Computed values

compound  space group  method  remark  result  observed
orthorhombic samarium chromite  -  r2SCAN+U  4f levels left out  energy above hull 0.0 meV/atom; density 7.34 g/cm³; net moment without 4f moments 0.00 μB per formula unit  density = 7.352 g/cm³ (perovskite, from unit-cell volume)
CuNa2O2  No. 71  r2SCAN meta-GGA  -  energy above hull 25 meV/atom; cohesive energy 3.57 eV/atom; density 3.64 g/cm³  -
K4Er(P3O9)2Cl·3H2O  No. 176  r2SCAN meta-GGA  4f levels left out  energy above hull 23 meV/atom; density 2.88 g/cm³  -
F6KLiRe  No. 163  r2SCAN meta-GGA  -  energy above hull 20 meV/atom; cohesive energy 4.44 eV/atom; density 4.12 g/cm³; formation energy with spin-orbit coupling -2.737 eV/atom  -
BiSbO3  R-3  r2SCAN+rVV10  -  energy above hull 137 meV/atom; cohesive energy 4.08 eV/atom; density 8.05 g/cm³; formation energy with spin-orbit coupling -1.203 eV/atom  -
Ba3Ga3N5  P-1  r2SCAN meta-GGA  -  energy above hull 26 meV/atom; cohesive energy 4.19 eV/atom; density 6.15 g/cm³  Ba3Ga3N5 (monoclinic, C2/c): density = 6.004 g/cm³ (calculated from X-ray cell)
Cs3N3Tc  No. 12  r2SCAN+rVV10  -  energy above hull 0.0 meV/atom; cohesive energy 3.75 eV/atom; density 5.25 g/cm³  -
Bi12MnO20  No. 5  r2SCAN+U  -  energy above hull 23 meV/atom; density 9.00 g/cm³; formation energy with spin-orbit coupling -1.244 eV/atom  -
CoRbS3Sc  No. 11  r2SCAN meta-GGA  -  energy above hull 5 meV/atom; cohesive energy 4.55 eV/atom; density 3.25 g/cm³  -
C34H26F2N10O4Pd  No. 2  r2SCAN+rVV10  -  energy above hull 377 meV/atom; cohesive energy 5.07 eV/atom; density 1.69 g/cm³  -
Cd2O7Rb2Si2  No. 162  r2SCAN meta-GGA  -  energy above hull 21 meV/atom; cohesive energy 4.78 eV/atom; density 5.34 g/cm³  -
Ba2HfSe2S2  I4/mmm  r2SCAN+rVV10  -  energy above hull 0.0 meV/atom; cohesive energy 5.46 eV/atom; density 5.62 g/cm³; formation energy with spin-orbit coupling -2.218 eV/atom  -
AlBeFeV  No. 216  r2SCAN meta-GGA  -  energy above hull 57 meV/atom; cohesive energy 4.40 eV/atom; density 5.35 g/cm³  -
F4Fe3O2  No. 65  r2SCAN+U  -  energy above hull 58 meV/atom; density 4.52 g/cm³  -
Cl3GeLi  No. 160  r2SCAN+rVV10  -  energy above hull 32 meV/atom; cohesive energy 3.32 eV/atom; density 2.45 g/cm³  -
thallium dilead pentabromide  No. 140  r2SCAN+rVV10  -  energy above hull 0.0 meV/atom; cohesive energy 3.04 eV/atom; density 6.89 g/cm³; formation energy with spin-orbit coupling -0.954 eV/atom  -
Cl7SnTl3  No. 8  r2SCAN+rVV10  -  energy above hull 81 meV/atom; cohesive energy 3.00 eV/atom; density 4.73 g/cm³; formation energy with spin-orbit coupling -1.161 eV/atom  -
Bi13O20  No. 197  r2SCAN meta-GGA  -  energy above hull 24 meV/atom; cohesive energy 3.87 eV/atom; density 9.17 g/cm³; formation energy with spin-orbit coupling -1.077 eV/atom  -
CsF5HgPd  No. 74  r2SCAN meta-GGA  -  energy above hull 19 meV/atom; cohesive energy 3.13 eV/atom; density 6.02 g/cm³; formation energy with spin-orbit coupling -1.918 eV/atom  -
C19H7BF10O  No. 2  r2SCAN+rVV10  -  energy above hull 428 meV/atom; cohesive energy 5.33 eV/atom; density 1.92 g/cm³  -
Cs2GaVF6  R-3m  r2SCAN+U  -  energy above hull 103 meV/atom; density 4.55 g/cm³  -
NaTlCdCl6  P-31c  r2SCAN+rVV10  -  energy above hull 0.0 meV/atom; cohesive energy 2.79 eV/atom; density 3.97 g/cm³; formation energy with spin-orbit coupling -1.366 eV/atom  -
NpO6ScY  No. 163  r2SCAN+U  -  energy above hull 36 meV/atom; density 6.26 g/cm³  -
orthorhombic stannous fluoride  -  r2SCAN meta-GGA  -  energy above hull 8 meV/atom; cohesive energy 4.07 eV/atom; density 4.75 g/cm³; formation energy with spin-orbit coupling -2.387 eV/atom  SnF2 (C2/c): cohesive energy = 3.81 eV per atom (heats of formation); SnF2 (monoclinic, C2/c): density = 4.87 g/cm³ (single crystal), formation enthalpy = -649 kJ/mol